First-principles data

compound, symmetry, case, method, E_strain [meV atom⁻¹], "average in-plane normal stress (+ tensile, − compressive) [GPa]"
Cd2SeTe, P3m1, ε_biax = +3% in the (11-20) plane, PBEsol, 11.08, 1.981